First-principles data

formula  space group  method  result
wurtzite ZnSe  P63mc  r²SCAN  unit-cell volume 91.00 Å³; number of formula units Z 2
DyRuSi2  P2_1/m, monoclinic  r²SCAN  unit-cell volume 140.3 Å³; number of atoms in the cell 8
K7OI4  C2/m  r2SCAN+rVV10  unit-cell volume 1001 Å³; number of formula units Z 2
CuInO2  P4mm, tetragonal  PBE+D3(BJ)  unit-cell volume 48.50 Å³; number of formula units Z 1
Al3S4  C2/m, monoclinic  r²SCAN  unit-cell volume 246.4 Å³; number of formula units Z 2
Cd2Be4Se3Te3  P3m1, trigonal  SG4  unit-cell volume 274.8 Å³; number of formula units Z 1
LaAc3  P6_3/mmc, hexagonal  r²SCAN  unit-cell volume 358.0 Å³; number of atoms in the cell 8
BaSi  Cmcm  r2SCAN+rVV10  unit-cell volume (8 atoms) 248.6 Å³; volume per atom 31.07 Å³